Sn2Ge5Se7 (space group #12) / WC / cell volume 669.8 Å³ / number of atoms in the cell 28 / volume per atom 23.92 Å³
GaAlP2 (space group #186) / rev-vdW-DF2 / cell volume 159.0 Å³ / number of atoms in the cell 8
W2Ru2Cu3Ni (space group #69) / GGA-PBEsol / cell volume (Z = 4) 411.1 Å³ / volume per atom 12.85 Å³
Pb4SSeTe2 (space group #25) / PET-MAD-S 1.6 (machine-learned potential) / cell volume 253.5 Å³ / number of formula units Z 1 / volume per atom 31.69 Å³
CuInSn6 (space group R-3) / r²SCAN / cell volume (hexagonal axes, Z = 3) 622.4 Å³
YScGa2N4 (space group #8) / PET-OMAD-S (machine-learned potential) / cell volume (Z = 2) 182.2 Å³
CuSbF4 (space group #166) / SevenNet-0 (machine-learned potential) / cell volume (hexagonal axes) 248.8 Å³ / number of formula units Z 3
Zr3TiO8 (space group C222) / PET-OMat-S (machine-learned potential) / cell volume 332.8 Å³ / number of formula units Z 2
LaFeTi2O6 (space group #121) / GGA-PBEsol / cell volume 220.3 Å³ / number of formula units Z 2 / volume per atom 11.02 Å³
InSbSiSe5 (space group #14) / r2SCAN+rVV10 / cell volume 907.2 Å³ / number of formula units Z 4
PtAlSn (space group #216) / r2SCAN+rVV10 / cell volume 232.5 Å³ / number of atoms in the cell 12
Nb2MoWFe8 (space group #156) / GGA-PBEsol (remark: doubtful) / cell volume 145.0 Å³ / number of atoms in the cell 12